First-principles data

| Crystal | Method | Remark | Result |
|---|---|---|---|
| a-Ge22S7Se66Te5 | r²SCAN+rVV10 | a learned potential made the glass | harmonic heat capacity (100 K) 0.218 J/(g K); harmonic heat capacity (150 K) 0.262 J/(g K); harmonic heat capacity (200 K) 0.285 J/(g K); harmonic heat capacity (250 K) 0.298 J/(g K); harmonic heat capacity (300 K) 0.306 J/(g K); harmonic heat capacity (400 K) 0.314 J/(g K) |
| a-Hf0.54Si0.25Al0.21OxNy (N/(N+O) = 0.3) | r²SCAN+rVV10 | a learned potential made the glass | harmonic heat capacity (500 K) 0.417 J/(g K); harmonic heat capacity (600 K) 0.436 J/(g K) |